Simulation summary

compound & space group & case & functional & heat of formation [eV/atom] & lab value \\
\hline
Pb2Cd(BO3)2 & R-3 & - & vdW-DF3-opt2 & -1.8 & - \\
Cu$_2$AlBS$_4$ & Pc, monoclinic & - & r²SCAN+rVV10 & -0.7 & - \\
Cs3NaF4 & Pm-3m & - & DFT-PBEsol & -2.6 & - \\
TlGaSn$_2$Te$_6$ & P1, triclinic & - & r²SCAN+rVV10 & -0.2 & - \\
KPbIF$_4$ & I4mm, tetragonal & - & DFT-r2SCAN & -2.2 & - \\
Zn$_6$As$_3$BrCl$_2$ & P31m, trigonal & - & PET-MAD-S 1.6 (machine-learned potential) & -0.5 & - \\
ScRu2Al2 & I4/mmm & - & DFT-PBEsol & -0.6 & - \\
YAgS$_2$ & P3$_1$21, trigonal & no spin & DFT-r2SCAN & -1.6 & - \\
Sr$_3$Ca$_2$SnS$_6$ & C2/m, monoclinic & - & DFT-r2SCAN & -2.1 & - \\
GeBr$_2$ & P-3m1, trigonal & - & r²SCAN+rVV10 & -0.5 & - \\
K$_2$LiAlH$_6$ & P6$_3$mc, hexagonal & - & DFT-r2SCAN & -0.4 & - \\
Hg$_3$TeI & C2/m, monoclinic & - & vdW-DF-cx & -0.1 & - \\
ordered Sc$_{0.5}$In$_{0.5}$N & P3m1, trigonal & - & MACE-MPA-0 (machine-learned potential) & -0.8 & - \\
KLiTe & P63/mmc & - & DFT-PBE & -1.0 & - \\
Na2TiGe2O7 & P-1 & - & DFT-r2SCAN & -2.3 & - \\
CuScTe$_2$ & P6$_3$mc, hexagonal & - & DFT-HSE06 & -1.0 & - \\
Y$_2$SiTe & R-3m, rhombohedral & - & r²SCAN+rVV10 & -1.3 & - \\
Cs$_2$ZnCl$_2$F$_2$ & Pnma, orthorhombic & - & r²SCAN+rVV10 & -2.4 & - \\
U$_5$Ge$_3$ & P6$_3$/mcm, hexagonal & - & DFT-PBE & 0.0 & formation enthalpy = -56.2 kcal/mol, or -0.305 eV/atom (298 K) \\
ThMnSbN & P4/nmm, tetragonal & - & r²SCAN+rVV10 & -1.3 & - \\
HNaO$_4$Sc$_2$ & No. 11 & - & DFT-r2SCAN & -2.9 & - \\
SrGaSn & P3m1 & - & DFT-r2SCAN & -0.6 & - \\
BaSr$_2$Al$_3$Ge$_3$H$_3$ & R3, rhombohedral & - & DFT-PBEsol & -0.6 & - \\
BaCu & R-3m, rhombohedral & - & r²SCAN+rVV10 & 0.0 & - \\